First-principles data

crystal & symmetry & functional & remark & result \\
\hline
CSi$_{9}$ & I$\bar{4}$ & GGA-PBEsol & - & unit cell volume (20 atoms) 351.5 Å³; volume per atom 17.58 Å³ \\
Nb$_{3}$N & R$\bar{3}$c & PET-MAD-S 1.6 (machine-learned potential) & - & unit cell volume (hexagonal axes) 359.8 Å³; number of atoms in the cell 24 \\
MnLiCsTe$_{2}$ & I$\bar{4}$m2 & r²SCAN & not the ground state & unit-cell volume 331.2 Å³; number of atoms in the cell 10 \\
B$_{2}$NAs & P$\bar{4}$m2 & GGA-PBEsol & - & unit cell volume (4 atoms) 37.88 Å³; volume per atom 9.471 Å³ \\
MgBaNH & R3m & r²SCAN & - & conventional cell volume (hexagonal axes, Z = 3) 205.7 Å³; volume per atom 17.14 Å³ \\
Zn$_{3}$CdO$_{4}$ & Cm & MACE-MPA-0 (machine-learned potential) & - & unit-cell volume 215.4 Å³; number of atoms in the cell 16 \\
InLiRbF$_{5}$ & C2/c & r²SCAN & - & volume of the unit cell (32 atoms) 525.1 Å³ \\
Au5SiP & P4/mmm & BLYP & - & cell volume V 139.5 Å³; number of atoms in the cell 7 \\